Calculated properties

Formula & Space group & Theory & V/N [Å^3/atom] \\
\hline
monoclinic Ba$_{11}$Cd$_{8}$Bi$_{14}$ & C2/m & r²SCAN+rVV10 & 36.0 \\